DFT results

When a (001)-oriented surface of GaY4NaS4 [I4/m, #87] is calculated with RPBE (remark: relaxed again to a volume 8% larger than its try's), the DFT-RPBE adsorption energy E_ads of N is -0.84 eV. When a (010)-oriented surface of In3La7O2 [Cmmm, #65] is calculated with RPBE, the DFT-RPBE adsorption energy E_ads of N is -0.63 eV. When Al4BeAs4Te [Imm2, #44] is calculated with RPBE, the DFT-RPBE adsorption energy E_ads of N is 0.82 eV. We ran RPBE on a (10-10)-oriented surface of BiLu [P6_3/mmc, #194] and found that its DFT-RPBE adsorption energy E_ads of N is 0.39 eV. We ran RPBE on OsRu2W [Pmmn, #59] (remark: −1.03 eV on another face) and found that its DFT-RPBE adsorption energy E_ads of N is -0.66 eV. When a (0001)-oriented surface of Y2NF [R-3m, #166] is calculated with RPBE, the DFT-RPBE adsorption energy E_ads of N is -2.06 eV.